Simulation summary

V2Pd3 (space group Immm) by r²SCAN → magnetic moment 0.00 μB/formula unit
Ca2Y2Se5 (calcium yttrium selenide) (space group R-3m, rhombohedral) by r²SCAN+rVV10 → magnetic moment 0.00 μB/formula unit